Computed values

## MgHf [Pmmn]
DFT (r2SCAN) results
calculated band gap with spin-orbit coupling: 0.00 eV